At the r²SCAN+rVV10 with HSE06 band edges level, F on Se's site in CsAs2Se3 (Pnma) (site 8d at 0.12 0.51 0.34, in the growth that favours it most) shows a defect formation energy with EF halfway between the VBM and CBM of 0.95 eV.